Heusler TmNi2Sn by DFT (r2SCAN) -> unit-cell volume 257.9 Å³, number of formula units Z 4